compound  space group  method  remark  result
antifluorite rubidium sulphide  Fm-3m  r2SCAN+rVV10  -  magnetic moment 0.00 μB per formula unit
Hf6CO2  P-31m  DFT-r2SCAN  -  net moment 0.00 μB/formula unit
LiGa2SbSe2  P63mc  r2SCAN+rVV10  -  total spin moment per formula unit 0.00 μB
NbMo2F9  P-3m1  r2SCAN+U  -  net magnetic moment 0.00 μB per formula unit
Ru2RhCo  Pmm2  DFT-PBEsol  -  total magnetic moment 0.00 μB per formula unit
Ta3Be16C10  P4/mmm  DFT-r2SCAN  -  magnetic moment 0.00 μB per formula unit
lanthanum zirconium oxide pyrochlore  -  r2SCAN+rVV10  -  net magnetic moment 0.00 μB per formula unit
CoAl (cobalt monoaluminide)  P-6m2  DFT-PBE  another spin order may be lower  magnetic moment 0.64 μB per formula unit